Computed values

orthorhombic LaMgIr (Pnma, #62) / DFT-r2SCAN / reflectivity for light of wavelength 450 nm: 52 % / reflectivity for light of wavelength 550 nm: 53 % / reflectivity for light of wavelength 633 nm: 51 % / reflectivity for light of wavelength 650 nm: 51 %